First-principles data

r²SCAN gives Li on Zn's site next to a vacancy of Zn in InGaZnO4 [P2/m] (an ordered alloy) (remark: the host may rearrange around Li_Zn–v_Zn(0); the host may rearrange around v_Zn(+1); a lower state of v_Zn(+1) may be missing) an Eb ((Li_Zn-V_Zn)^{0} from Li_Zn^{-} + V_Zn^{+}, positive if bound) of 0.65 eV.
GGA-PBEsol predicts that ordered Ga0.4Al0.6As [R3m] (P = 4 GPa) has a low-frequency dielectric constant of 12.4.
HSE06+SOC gives positive charge carriers (holes) in Sn2SiS4 [P21/c] a peak relaxation-time-normalized power factor at room temperature of 13 ×10¹⁰ W/(m K² s), a peak relaxation-time-normalized power factor at 600 K of 23 ×10¹⁰ W/(m K² s) and a peak relaxation-time-normalized power factor at 900 K of 26 ×10¹⁰ W/(m K² s).
r²SCAN predicts that the 155Gd nuclear gamma resonance (NGR) spectrum of Gd2CuZnAs2O2 [P-4m2] has an isomer shift δ at the Gd site referred to a source embedded in SmPd3 of 0.51 mm/s, a Gd quadrupole coupling constant of 5.52 mm/s, a Vzz at the Gd nucleus of 12.6 ×10²¹ V/m² and a Gd quadrupolar asymmetry parameter ηQ of 0.03.
r²SCAN+rVV10 predicts that Im-3m Mo(110) on P4/nmm BiOCl(001) has a closest atomic contact across the interface of 2.52 angstrom.
r²SCAN with HSE06 band edges gives the point defect V_Se in Cu2Al2SeS3 [C2] a number of unpaired electrons per defect of charge +2 of 0.00, a number of unpaired electrons per defect of charge 0 of 0.00, a number of unpaired electrons per defect of charge -1 of 1 and a number of unpaired electrons per defect of charge -2 of 0.00.
r²SCAN gives diffusion of interstitial lithium in wurtzite GaN (charge state +1) a [0 0 1] migration barrier of 1.18 eV and an upper bound on the 3D migration barrier of 1.36 eV.
HSE predicts that Ba3SrNi4O8 [Imm2] (ε_[001] = -1%, uniaxial) has a calculated lowest direct bandgap of 3.004 eV.
r²SCAN+rVV10 gives BAs (110) covered by ZnSiN2 (010) an interface separation energy of 1.87 J/m^2, a closest atomic contact across the interface of 1.46 angstrom and an interface dipole potential step ΔV of -0.66 eV.
LAK predicts that MoNb2CN2 [I4/mmm] has a DOS near EF (about ±0.2 eV) of 0.539 states/eV per atom.
r²SCAN predicts that CrTiS3 [R-3] has an orbital-resolved DOS at EF for Cr 3d (eV⁻¹ per Cr atom) of 0.17, an orbital-resolved DOS at EF for Ti 3d (eV⁻¹ per Ti atom) of 0.71 and an orbital-resolved DOS at EF for S 3p (eV⁻¹ per S atom) of 0.067.
r²SCAN gives Pd(001)/GaN(0001) interface with Be on the Ga site (0.71×10¹⁴/cm²) (remark: the reference site may not be converged; an idealized interface; this method failed its lab check on Si and Ge) an energy of segregation to the interface from within GaN of -0.45 eV.
r²SCAN gives Rb2KBiF6 [Fm-3m] a calculated minimum direct band gap of 5.35 eV and a bandgap calculated with spin–orbit coupling (SOC) of 4.53 eV.
HSE predicts that the point defect V_O in romarchite (SnO) has a spin magnetic moment in the +2 charge state of 0 Bohr magnetons and a spin magnetic moment in the 0 charge state of 0 Bohr magnetons.
GGA-PBEsol predicts that LaLuV2O8 [I-4m2] ((001) in-plane biaxial strain of +1%) has a softest optical mode frequency at q = 0 (negative if unstable) of 88.95 1/cm, an average electronic part of the relative permittivity of 4.334, a directionally averaged long-wavelength refractive index of 2.082 and a birefringence (ne − no) of 0.217.
r²SCAN+rVV10 with HSE06 band edges predicts that the Cu (100)/Ca4As2O (101) interface, coincidence cell 3 (remark: this method failed a lab check: a barrier's change between two metals on one substrate) has an n-type Schottky barrier of 0.624 eV and a p-type Schottky barrier of 1.24 eV.
r²SCAN gives Ba4Pt3 [I-43d] a position of the reflectivity dip of 610 nm and a R_min at the reflectivity dip of 20 %.
r²SCAN+rVV10 predicts that C12H14AgN3O3S [Pc] has a per-atom electron population of the occupied Ag(4d) states of 9.8, an occupied Ag 4d band center relative to the valence band maximum of -2.31 eV, a per-atom electron population of the occupied C(2p) states of 2.8, an occupied C 2p band center relative to the valence band maximum of -5.49 eV, a per-atom electron population of the occupied O(2p) states of 4.9 and an occupied O 2p band center relative to the valence band maximum of -3.65 eV.
r²SCAN predicts that PdCu4Al5 [P4/mmm] has a free-carrier plasma energy without interband screening of 6.28 eV, a minimum Drude plasma frequency over polarization directions of 4.91 eV, a lowest volume plasmon energy Ep of 16.73 eV, a localised surface plasmon Q factor (−ε1/ε2) for 633 nm light of 0.43, a solar absorptance αs (opaque) of 28 % and a luminous transmittance T_lum for a 10 nm thin film of 15 %.
r²SCAN, with independent particles gives ScNbGe [I4/mmm] an imaginary part of the film's refractive index at 365 nm of 2.27 and a film RI at 365 nm of 2.43.
r²SCAN gives the (10-10) surface plane of hexagonal Ho(OH)3 (O termination above 2 H) a surface energy σ of 0.37 J/m^2.
GGA-PBEsol gives alpha-WB a total magnetic moment per atom of 0.00 μB/atom.
MACE-MPA-0 (machine-learned potential) gives NiPt7Sn [Imm2] (remark: without LO-TO splitting) an ω_max(Γ) of 170 1/cm.
r²SCAN gives the (01-12) surface plane of MgPdF6 [R-3] (F termination above 2 F, from the bulk band edges) a CBM depth below vacuum of 7.26 eV.